Computed values

We ran r2SCAN+U on trigonal LaCrMoO$_6$ (space group No. 163) and found that its E$_{VBM}$ − E$_{VBM}$(opposite spin) is 1.39 eV and its E$_{CBM}$(opposite spin) − E$_{CBM}$ is 0.19 eV.
When Ba3EuBr8 (space group I4/mmm) is calculated with r2SCAN+rVV10, the E$_{VBM}$ − E$_{VBM}$(opposite spin) is 3.16 eV and the E$_{CBM}$(opposite spin) − E$_{CBM}$ is 0.12 eV.